Calculated properties

Crystal & Functional & Barrier to hole capture [eV] \\
\hline
AlN:C & HSE06 configuration-coordinate curves (equal parabolas), with PBE+U band edges corrected to HSE06 & 0.581 \\